| crystal | space group | case | theory | remark | result |
|---|---|---|---|---|---|
| Mn3HgS2Se2 | R3m | - | PBEsol | not the ground state | calculated E_gap 0.00 eV |
| LaCuAu4Ga2 | R-3m | - | r²SCAN | - | lightness in the CIE L*a*b* color space 83; a* coordinate in CIELAB color space -1; b* coordinate in CIELAB colour space 9; chroma in the CIE L*a*b* colour space 9 |
| CaCu₂S₂ | P-3m1, trigonal | native copper interstitial | r2SCAN with HSE06 band edges | - | 0–0 transition energy for hole capture starting from charge state 0 2.26 eV; reorganization energy for hole capture by the q = 0 defect 0.36 eV; emission peak energy for radiative hole capture in charge state 0 1.90 eV; spectral width of the emission at T = 300 K (h⁺ capture, initial q = 0) 0.34 eV |
| BaIr₂Si₂ | I4/mmm, tetragonal | - | r²SCAN | - | formation energy per atom -0.90 eV per atom |
| AlCr₅Se₈ | F-43m, cubic | - | r2SCAN and HSE06 | - | 11 component of the elastic stiffness tensor in Voigt notation 112 GPa; 12 component of the elastic stiffness tensor in Voigt notation 60.2 GPa; 44 component of the elastic stiffness tensor in Voigt notation 38.0 GPa |
| TaW₅Pt₂ | P-4m2, tetragonal | - | HSE06 | doubtful: it includes the strain energy of another functional's geometry | formation energy per atom -0.04 eV per atom |
| Mg(HSO4)2 | P21/c | - | r²SCAN | - | 44 component of the elastic stiffness tensor in Voigt notation 27.2 GPa; 55 component of the elastic stiffness tensor in Voigt notation 20.0 GPa; 66 component of the elastic stiffness tensor in Voigt notation 34.6 GPa; 15 component of the elastic stiffness tensor in Voigt notation 4.8 GPa; 25 component of the elastic stiffness tensor in Voigt notation 4.7 GPa; 35 component of the elastic stiffness tensor in Voigt notation -3.1 GPa |
| HfRuCuSi₂ | I-4m2, tetragonal | - | r²SCAN | without LO-TO splitting | top zone-centre optical mode 531 cm^-1 |
| amorphous Ge₁₆Sb₁₃Se₇₁ | - | - | r2SCAN+rVV10 | a learned potential made the glass; this method failed its lab check; its conductivities tend to be low | κAF(300 K) 0.143 W m-1 K-1; thermal diffusivity α at 300 K 0.111 mm²/s |
| MnNiAs | P4/nmm, tetragonal | (1 1 0) face | r²SCAN | - | work function φ 4.59 eV |
| Li₅NCl₂ | R-3m, rhombohedral | electrons in the conduction band | HSE06 with spin–orbit coupling | - | 300 K Seebeck coefficient when doped to 1e+18 carriers per cubic centimeter -497 uV/K; 300 K Seebeck coefficient when doped to 1e+19 carriers per cubic centimeter -302 uV/K; 300 K Seebeck coefficient when doped to 1e+20 carriers per cubic centimeter -131 uV/K; 300 K Seebeck coefficient when doped to 1e+21 carriers per cubic centimeter -36 uV/K |
| CaSi₂O₅ | P2₁/c, monoclinic | - | r2SCAN+rVV10 | - | calculated E_gap 5.67 eV |